RhTe2 [Pa-3], (110) surface by r²SCAN -> surface energy 0.54 J/m²
Ru$_7$Co [P$\bar{6}$m2, hexagonal], (11$\bar{2}$0) slab, 4.0 Å film by MACE-MPA-0 (machine-learned potential) -> surface energy 2.97 J/m²
ScRuPtSn [I-4m2], (100) surface, 4.3 Å film by PET-OMat-S (machine-learned potential) -> surface energy 1.30 J/m²
NaCa$_4$B$_3$N$_6$ [Im$\bar{3}$m, cubic], (110) slab by r²SCAN (remark: may be polar) -> surface energy 1.49 J/m²